formula; space group; functional; result
Ca6HfO8; Fm-3m; HSE06; "volume of the unit cell 867.8 Å³; number of formula units Z 4; volume per atom 14.46 Å³"
triclinic double perovskite strontium magnesium molybdate; -; AM05; "unit-cell volume 122.7 Å³; number of formula units Z 1"
C2H14N6O6P2Zn; Fdd2; r²SCAN+rVV10; "conventional cell volume 2463 Å³; number of formula units Z 8"
La2O9Sc2Y2; P3m1; r2SCAN; "unit-cell volume 204.9 Å³; number of formula units Z 1"
O6Si2Ti; C222; PBE; "cell volume V 288.0 Å³; number of formula units Z 2"
rubidium lead iodide (RbPbI3); I4/mcm; LDA; "conventional cell volume (20 atoms) 871.9 Å³; volume per atom 43.60 Å³"
Cu2In2SbSn; P-4m2; r2SCAN; unit cell volume (6 atoms) 130.8 Å³
CHfNSc; P4/nmm; r2SCAN; "cell volume (8 atoms) 95.92 Å³; volume per atom 11.99 Å³"